First-principles data

| Crystal | Symmetry | System | Method | Polycrystalline longitudinal elastic wave velocity vl [km s⁻¹] | Isotropic aggregate VS [km s⁻¹] | Debye temperature (elastic) [K] | lab value |
|---|---|---|---|---|---|---|---|
| RuAl | P213, #198 | - | PET-OMAD-S (machine-learned potential) | 6.169 | 3.146 | 438.9 | - |
| cubic BAs | F-43m | +0.8% uniaxial strain along [001] | PBEsol | 7.682 | 4.951 | 677.6 | unstrained BAs (zincblende, F-43m): Debye temperature = 800 K |
| Al4As3P | P-43m, #215 | - | GFN1-xTB (tight binding) | 5.581 | 2.949 | 352.7 | - |
| MnCo3 | Pm-3m, #221 | - | PET-OMat-S (machine-learned potential) | 5.711 | 3.935 | 585.4 | - |